{"compound": "1T-TiTe2", "method": "B3LYP", "remark": "it relaxed far from the starting structure", "net magnetization [μB per atom]": 0.0}
{"compound": "Ni4Rh2Pt3", "space_group": "C2/m", "method": "r²SCAN", "net magnetization [μB per atom]": 0.7}
{"compound": "In2IrO5", "space_group": "#10", "method": "r²SCAN", "net magnetization [μB per atom]": 0.0}
{"compound": "FrNiTiOF5", "space_group": "#74", "method": "r²SCAN+U", "net magnetization [μB per atom]": 0.0}
{"compound": "CsRbSn2O3", "space_group": "R-3m", "method": "HSE06", "net magnetization [μB per atom]": 0.0}
{"compound": "BiFeO3", "space_group": "#167", "method": "PBEsol", "remark": "doubtful: two programs disagree under PBEsol", "net magnetization [μB per atom]": 0.6, "measured": "BiFeO3 (perovskite): saturation moment per atom = 0.01 μB (in a saturating field, 5 K, weak ferromagnetism of canted antiferromagnet, epitaxial film, SQUID magnetometry)"}
{"compound": "Mn4Hg", "space_group": "#87", "method": "r²SCAN", "net magnetization [μB per atom]": 0.0}
{"compound": "Ba3Cu2PuO9", "space_group": "#12", "method": "r²SCAN", "net magnetization [μB per atom]": 0.0}
{"compound": "KSr2PuO5", "space_group": "Immm", "method": "r²SCAN", "net magnetization [μB per atom]": 0.0}
{"compound": "La2FeScSe6", "space_group": "Fm-3m", "system": "at 2 GPa", "method": "PBEsol", "net magnetization [μB per atom]": 0.1}
{"compound": "trirutile CoSb2O6", "method": "r²SCANh", "remark": "in its own antiferromagnetic order", "net magnetization [μB per atom]": 0.0}
{"compound": "Zn3AsTe2", "space_group": "#36", "method": "r²SCAN", "net magnetization [μB per atom]": 0.0}
{"compound": "CoNiInSb", "space_group": "#51", "method": "vdW-DF-cx", "net magnetization [μB per atom]": 0.2}
{"compound": "VCo2Ni5", "space_group": "#42", "method": "r²SCAN", "net magnetization [μB per atom]": 0.6}
{"compound": "Rb2SrBeH6", "space_group": "P21/m", "method": "r²SCAN", "net magnetization [μB per atom]": 0.0}
{"compound": "La3ScSb2", "space_group": "#71", "method": "r²SCAN+rVV10", "net magnetization [μB per atom]": 0.5}